{"formula": "rhombohedral Ba2PtSi", "sg": "R3m, #160", "xc": "r2SCAN+rVV10", "real part of the dielectric function at 633 nm": -5.9, "ε_2 at 633 nm": 8.9}
{"formula": "rhombohedral Sc2Ni6B", "sg": "R-3m, #166", "xc": "r²SCAN", "real part of the dielectric function at 633 nm": -4.7, "ε_2 at 633 nm": 25}
{"formula": "tetragonal La2ScIr4Si3", "sg": "P-4m2, #115", "xc": "r²SCAN", "real part of the dielectric function at 633 nm": 8.9, "ε_2 at 633 nm": 12}
{"formula": "orthorhombic CaAuZn2", "sg": "Cmcm, #63", "xc": "r²SCAN", "real part of the dielectric function at 633 nm": -16, "ε_2 at 633 nm": 14}